rhombohedral Pt2HfS6 (R-3, no. 148) by HSE06+D3(BJ) => unit cell volume (hexagonal axes, 27 atoms) 513.9 Å³
monoclinic Zn4BeSe4Te (Cm, no. 8) by r2SCANh+SOC => unit cell volume 451.2 Å³, number of atoms in the cell 20
BiNS2F6 (Cmmm) by HSE06+D3 => unit cell volume 370.0 Å³, number of atoms in the cell 20
rhombohedral SrTiO3 (strontium titanium trioxide) (R3m, no. 160) by r2SCAN+rVV10 => unit cell volume (hexagonal axes, 15 atoms) 178.8 Å³, volume per atom 11.92 Å³
tetragonal CdHf (P4/nmm, no. 129) by AM05 => unit cell volume (4 atoms) 82.88 Å³
CuAu-ordered copper indium disulfide by r2SCAN+D3(BJ) => unit cell volume 83.79 Å³, number of atoms in the cell 4
rhombohedral PbAs2S4 (R-3m, no. 166) by r2SCAN+rVV10 => unit cell volume (hexagonal axes, Z = 3) 457.4 Å³
LuSeF (R-3m) by SevenNet-l3i5 (machine-learned potential) => unit cell volume (hexagonal axes) 364.1 Å³, number of formula units Z 6